Simulation summary

- CrB4 (Immm), -1.6% uniaxial strain along [100]: r2SCAN (remark: without LO-TO splitting) highest zone-center phonon frequency 973 cm-1
- Ga7AlSb8 (R3m): PET-OMAD-S (machine-learned potential) (remark: without LO-TO splitting) highest zone-center phonon frequency 318 cm-1
- Cs2Ag3H5 (C2/m), on the lattice of Cs2Na3H5: PBEsol (remark: without LO-TO splitting) highest zone-center phonon frequency 1524 cm-1
- rhombohedral Ba₂RhNi₂ (R3̄m): SevenNet-0 (machine-learned potential) (remark: without LO-TO splitting) highest zone-center phonon frequency 236 cm-1
- 4H-tin(IV) selenide: rVV10 (remark: without LO-TO splitting) highest zone-center phonon frequency 225 cm-1
- tetragonal BaMgAg₂Al (I4̄m2): MACE-MPA-0 (machine-learned potential) (remark: without LO-TO splitting) highest zone-center phonon frequency 210 cm-1
- SrCaO2 (I41/amd), +3% uniaxial strain along [110], other dimensions held: r2SCAN (remark: without LO-TO splitting) highest zone-center phonon frequency 358 cm-1
- Fe7Ni2 (P-3m1): r2SCAN (remark: without LO-TO splitting) highest zone-center phonon frequency 290 cm-1